Calculated properties

Chevrel Mo6LiS8
functional: GFN1-xTB (tight binding)
volume of the conventional unit cell (hexagonal axes): 815.4 Å³
number of formula units Z: 3